First-principles data

compound	space group	case	method	adsorption energy of F by r2SCAN [eV]
Cu2Au	P-3m1	(0001) surface, slab: large	r²SCAN	-0.75